Simulation summary

Calculations on orthorhombic Zr2CoRh intermetallic [Pmc2_1] with DFT (r2SCAN) yield a n(Zr 4d) per atom summed over filled states of 3.0, a zirconium 4d band centre (filled states only, Fermi level at zero) of -2.38 eV, a n(Co 3d) per atom summed over filled states of 7.9, a cobalt 3d band centre (filled states only, Fermi level at zero) of -1.79 eV, a n(Rh 4d) per atom summed over filled states of 8.3 and a rhodium 4d band centre (filled states only, Fermi level at zero) of -3.06 eV.
With r2SCAN+U, we obtain for monoclinic thallium uranium fluoride Tl3UF7 [Cm] a n(Tl 6s) per atom summed over filled states of 1.8, a band center ε_6s − E_VBM of occupied Tl states of -3.84 eV, a n(Tl 6p) per atom summed over filled states of 0.4, a band center ε_6p − E_VBM of occupied Tl states of -4.79 eV, a n(U 6d) per atom summed over filled states of 1.2 and a band center ε_6d − E_VBM of occupied U states of -5.64 eV.
With DFT (r2SCAN), we obtain for orthorhombic YAuAl intermetallic [Pnma] a n(Y 4d) per atom summed over filled states of 2.1, an yttrium 4d band centre (filled states only, Fermi level at zero) of -2.44 eV, a n(Au 5d) per atom summed over filled states of 9.5, a gold 5d band centre (filled states only, Fermi level at zero) of -5.41 eV, a n(Al 3p) per atom summed over filled states of 2.5 and an aluminum 3p band centre (filled states only, Fermi level at zero) of -2.65 eV.
With r2SCAN+rVV10, we obtain for orthorhombic TlGaGeTe3 [Cmcm] a n(Ge 4s) per atom summed over filled states of 1.9, a germanium 4s band centre (filled states only, Fermi level at zero) of -7.06 eV, a n(Ge 4p) per atom summed over filled states of 2.1, a n(Te 5s) per atom summed over filled states of 1.7, a tellurium 5s band centre (filled states only, Fermi level at zero) of -11.11 eV and a n(Te 5p) per atom summed over filled states of 4.2.
Calculations on Fe5Ga3Ge2 [Cmcm] with DFT (r2SCAN) yield a n(Ge 4s) per atom summed over filled states of 1.4, a germanium 4s band centre (filled states only, Fermi level at zero) of -9.46 eV, a n(Ge 4p) per atom summed over filled states of 3.0 and a germanium 4p band centre (filled states only, Fermi level at zero) of -4.16 eV.
Calculations on orthorhombic scandium cobalt arsenide ScCoAs [Pnma] with DFT (r2SCAN) yield a n(As 4p) per atom summed over filled states of 4.0 and an arsenic 4p band centre (filled states only, Fermi level at zero) of -4.50 eV.
With DFT (r2SCAN), we obtain for Sr2Zn4SnGe3 [P-4m2] a n(Zn 3d) per atom summed over filled states of 10, a zinc 3d band centre (filled states only, Fermi level at zero) of -7.88 eV, a n(Sn 5s) per atom summed over filled states of 1.7, a tin 5s band centre (filled states only, Fermi level at zero) of -7.59 eV, a n(Sn 5p) per atom summed over filled states of 3.4 and a tin 5p band centre (filled states only, Fermi level at zero) of -3.29 eV.
Calculations on orthorhombic Ca2Au3Zn intermetallic [Pmm2] with DFT (r2SCAN) yield a n(Au 5d) per atom summed over filled states of 9.8, a gold 5d band centre (filled states only, Fermi level at zero) of -4.68 eV, a n(Zn 3d) per atom summed over filled states of 10 and a zinc 3d band centre (filled states only, Fermi level at zero) of -7.57 eV.
Calculations on monoclinic lanthanum gallium germanide La3Ga2Ge2 [C2/m] with DFT (r2SCAN) yield a n(Ga 4p) per atom summed over filled states of 2.2, a gallium 4p band centre (filled states only, Fermi level at zero) of -2.64 eV, a n(Ge 4s) per atom summed over filled states of 1.3, a germanium 4s band centre (filled states only, Fermi level at zero) of -8.03 eV, a n(Ge 4p) per atom summed over filled states of 2.9 and a germanium 4p band centre (filled states only, Fermi level at zero) of -1.78 eV.
With DFT (r2SCAN), we obtain for orthorhombic barium gold germanide Ba6Au5Ge [Cmmm] a n(Ge 4p) per atom summed over filled states of 4.1 and a germanium 4p band centre (filled states only, Fermi level at zero) of -1.02 eV.
Calculations on CaY12Ni6 [Im-3] with DFT (r2SCAN) yield a n(Y 4d) per atom summed over filled states of 2.1, an yttrium 4d band centre (filled states only, Fermi level at zero) of -1.47 eV, a n(Ni 3d) per atom summed over filled states of 8.9 and a nickel 3d band centre (filled states only, Fermi level at zero) of -2.05 eV.
Calculations on tetragonal yttrium molybdenum ruthenium boride Y2MoRu5B2 [P4/mbm] with DFT (r2SCAN) yield a n(Y 4d) per atom summed over filled states of 2.1, an yttrium 4d band centre (filled states only, Fermi level at zero) of -2.55 eV, a n(Mo 4d) per atom summed over filled states of 5.0, a molybdenum 4d band centre (filled states only, Fermi level at zero) of -2.97 eV, a n(Ru 4d) per atom summed over filled states of 7.3 and a ruthenium 4d band centre (filled states only, Fermi level at zero) of -2.41 eV.
With DFT (r2SCAN), we obtain for La2Ru2Ga3 [P-1] a n(Ga 4s) per atom summed over filled states of 1.1, a gallium 4s band centre (filled states only, Fermi level at zero) of -6.67 eV, a n(Ga 4p) per atom summed over filled states of 2.0 and a gallium 4p band centre (filled states only, Fermi level at zero) of -2.82 eV.
Calculations on triclinic SrB2O(OH)6·2H2O [P-1] with r2SCAN+rVV10 yield a n(H 1s) per atom summed over filled states of 0.4, a band center ε_1s − E_VBM of occupied H states of -6.29 eV, a n(B 2p) per atom summed over filled states of 1.1, a band center ε_2p − E_VBM of occupied B states of -5.10 eV, a n(O 2p) per atom summed over filled states of 5.0 and a band center ε_2p − E_VBM of occupied O states of -2.99 eV.
With DFT (r2SCAN), we obtain for hexagonal BaMgGa intermetallic [P-62m] a n(Ba 5p) per atom summed over filled states of 5.9, a barium 5p band centre (filled states only, Fermi level at zero) of -13.66 eV, a n(Ga 4s) per atom summed over filled states of 1.7, a gallium 4s band centre (filled states only, Fermi level at zero) of -5.66 eV, a n(Ga 4p) per atom summed over filled states of 3.3 and a gallium 4p band centre (filled states only, Fermi level at zero) of -1.14 eV.
With DFT (r2SCAN), we obtain for CoSnSb [F-43m] a n(Sb 5s) per atom summed over filled states of 1.6, an antimony 5s band centre (filled states only, Fermi level at zero) of -10.17 eV, a n(Sb 5p) per atom summed over filled states of 3.3 and an antimony 5p band centre (filled states only, Fermi level at zero) of -4.40 eV.
Calculations on monoclinic potassium mercury cadmium selenide K2Hg2CdSe4 [C2/m] with r2SCAN+rVV10 yield a n(Se 4p) per atom summed over filled states of 5.1 and a band center ε_4p − E_VBM of occupied Se states of -2.02 eV.
With r2SCAN+rVV10, we obtain for orthorhombic rubidium cerium zinc selenide RbCeZnSe3 [Cmcm] a n(Rb 4p) per atom summed over filled states of 6.0, a band center ε_4p − E_VBM of occupied Rb states of -11.68 eV, a n(Ce 5d) per atom summed over filled states of 1.8, a n(Ce 4f) per atom summed over filled states of 1.3, a band center ε_4f − E_VBM of occupied Ce states of -0.30 eV and a n(Zn 3d) per atom summed over filled states of 10.
With DFT (r2SCAN), we obtain for ZrCuGa [P63/mmc] a n(Zr 4d) per atom summed over filled states of 3.1, a zirconium 4d band centre (filled states only, Fermi level at zero) of -1.97 eV, a n(Cu 3d) per atom summed over filled states of 9.6, a copper 3d band centre (filled states only, Fermi level at zero) of -3.29 eV, a n(Ga 4s) per atom summed over filled states of 1.2 and a gallium 4s band centre (filled states only, Fermi level at zero) of -6.78 eV.
With DFT (r2SCAN), we obtain for hexagonal scandium manganese aluminum germanide Sc3MnAl3Ge2 [P-62m] a n(Ge 4s) per atom summed over filled states of 1.3, a germanium 4s band centre (filled states only, Fermi level at zero) of -9.23 eV, a n(Ge 4p) per atom summed over filled states of 3.2 and a germanium 4p band centre (filled states only, Fermi level at zero) of -3.21 eV.
Calculations on triclinic Al2P4S13 [P-1] with r2SCAN+rVV10 yield a n(Al 3p) per atom summed over filled states of 1.7, a n(P 3p) per atom summed over filled states of 2.8, a n(S 3p) per atom summed over filled states of 4.5 and a band center ε_3p − E_VBM of occupied S states of -2.56 eV.
With DFT (r2SCAN), we obtain for tetragonal Ti4Rh15Sn intermetallic [P4/mmm] a n(Sn 5p) per atom summed over filled states of 2.5 and a tin 5p band centre (filled states only, Fermi level at zero) of -4.39 eV.
Calculations on trigonal potassium copper mercury fluoride KCuHgF6 [P312] with DFT (r2SCAN) yield a n(F 2p) per atom summed over filled states of 5.7 and a band center ε_2p − E_VBM of occupied F states of -2.18 eV.
With r2SCAN+rVV10, we obtain for monoclinic hafnium tin telluride Hf4SnTe5 [C2/m] a n(Te 5s) per atom summed over filled states of 1.7, a tellurium 5s band centre (filled states only, Fermi level at zero) of -11.88 eV, a n(Te 5p) per atom summed over filled states of 4.4 and a tellurium 5p band centre (filled states only, Fermi level at zero) of -3.47 eV.